First-principles data

GeSi2 (space group I41/amd) was studied in DFT-LDA, where its cell volume V equals 247.9 Å³ and its number of formula units Z equals 4. ReSTe (space group F-43m) was studied in GGA-PBEsol, where its cell volume V (48 atoms) equals 1008 Å³. Within N12, AgAlY (space group C2/m, #12) is found to have a cell volume V of 253.5 Å³ and a number of atoms in the cell of 12. AgO₅TiV (space group C2/m, #12) was studied in r²SCAN, where its cell volume V (Z = 4) equals 388.2 Å³. Ga2SeS (space group P3m1) was studied in PBE+D3(BJ), where its cell volume V (16 atoms) equals 369.6 Å³. Cd₁₀Cu₄Ga₅LiS₂₀ (space group P2, #3) was studied in r²SCAN, where its cell volume V equals 878.8 Å³, its number of atoms in the cell equals 40 and its volume per atom equals 21.97 Å³. Within PET-OMat-S (machine-learned potential), Ru2O3 (space group R-3c) is found to have a cell volume V (hexagonal axes, 30 atoms) of 321.3 Å³ and a volume per atom of 10.71 Å³. BiTe₂Tl (space group R3̄m, #166) was studied in DFT-LDA, where its cell volume V (hexagonal axes) equals 387.3 Å³, its number of atoms in the cell equals 12 and its volume per atom equals 32.28 Å³. Fe3SSe2 (space group P63/mmc) was studied in GGA-PBE, where its cell volume V (Z = 2) equals 184.2 Å³. Pt₃VZn₂ (space group P4/mmm, #123) was studied in HSEsol, where its cell volume V (6 atoms) equals 82.63 Å³ and its volume per atom equals 13.77 Å³. RhCo5 (space group P4/mmm) was studied in r²SCAN+rVV10, where its cell volume V equals 68.11 Å³ and its number of atoms in the cell equals 6. Ba2SbTaO6 (space group Fm-3m) was studied in DFT-LDA, where its cell volume V (Z = 4) equals 593.5 Å³ and its volume per atom equals 14.84 Å³. Within non-SCC DFTB (tight binding), O₂Si (space group Ima2, #46) is found to have a cell volume V of 402.5 Å³ and a number of atoms in the cell of 24. AgNb₃ (space group Pm3̄n, #223) was studied in optB88-vdW, where its cell volume V equals 144.1 Å³ and its number of formula units Z equals 2. CsPbRbSn (space group C2/c, #15) was studied in r²SCAN+rVV10, where its cell volume V equals 1469 Å³ and its number of formula units Z equals 8. Within r²SCAN, Nd₂Si₄Th (space group Immm, #71) is found to have a cell volume V of 314.4 Å³ and a number of formula units Z of 2. Within r²SCAN, AcPd₃ (space group P6₃/mmc, #194) is found to have a cell volume V (24 atoms) of 481.9 Å³. Ag₃As₂ (space group P3, #143) was studied in r²SCAN+rVV10, where its cell volume V equals 1535 Å³ and its number of atoms in the cell equals 80. LiO₃Ta (space group P4/mbm, #127) was studied in PET-OMAD-S (machine-learned potential), where its cell volume V (Z = 2) equals 112.9 Å³. Within r²SCAN, MoPd₃ (space group R3̄m, #166) is found to have a cell volume V (hexagonal axes, Z = 3) of 179.9 Å³. As₆Ba₄Cd₃Cr₂ (space group Cmcm, #63) was studied in GGA-PBE, where its cell volume V equals 1662 Å³ and its number of formula units Z equals 4. Hg₂P₄PbSn (space group I4̄, #82) was studied in r²SCAN+SOC, where its cell volume V (16 atoms) equals 415.7 Å³ and its volume per atom equals 25.98 Å³. Within r²SCAN, Ag₂GeS₄Zn (space group Pc, #7) is found to have a cell volume V (Z = 2) of 344.6 Å³ and a volume per atom of 21.54 Å³. Within r²SCAN, Pd₈SbSn₂ (space group Immm, #71) is found to have a cell volume V of 370.9 Å³ and a number of atoms in the cell of 22. Cr₂O₈W (space group P3̄m1, #164) was studied in rVV10, where its cell volume V equals 153.9 Å³ and its number of atoms in the cell equals 11. Within PET-OMat-S (machine-learned potential), AuGaZr₂ (space group Cmmm, #65) is found to have a cell volume V of 154.9 Å³, a number of formula units Z of 2 and a volume per atom of 19.36 Å³. Within SevenNet-0 (machine-learned potential), CaNbO₆PbZr (space group F4̄3m, #216) is found to have a cell volume V of 565.6 Å³ and a number of atoms in the cell of 40. O₄ThTi (space group I4₁/a, #88) was studied in r²SCAN, where its cell volume V equals 314.2 Å³ and its number of formula units Z equals 4. Within r²SCAN, CuGe₂Ti (space group P4/nmm, #129) is found to have a cell volume V (Z = 2) of 119.0 Å³. Within PET-OMat-S (machine-learned potential), W2Mo2Si5Ge3 (space group I4mm) is found to have a cell volume V of 342.4 Å³, a number of formula units Z of 2 and a volume per atom of 14.26 Å³. AsGeLaO₆ (space group P312, #149) was studied in r²SCAN, where its cell volume V equals 110.7 Å³ and its number of formula units Z equals 1. Ge5Te6 (space group R-3m) was studied in r²SCAN+rVV10, where its cell volume V (hexagonal axes, 33 atoms) equals 891.3 Å³.